Q: What does DFT (PBEsol) give for orthorhombic MgCd2STe2 (Imm2)?
A: The volume of the unit cell is 360.7 Å³, the number of formula units Z is 2 and the volume per atom is 30.06 Å³.

Q: What does r2SCAN meta-GGA give for orthorhombic Sr3TaAs3O (Pnma)?
A: The volume of the unit cell is 896.6 Å³, the number of formula units Z is 4 and the volume per atom is 28.02 Å³.

Q: What does HSE06 hybrid DFT give for orthorhombic Rb4Al5In (Imm2)?
A: The volume of the unit cell is 669.0 Å³ and the number of formula units Z is 2.

Q: What does rigid-ion Morse (force field) give for trigonal SnSiO4 (P-3m1)?
A: The volume of the unit cell is 267.4 Å³ and the number of formula units Z is 2.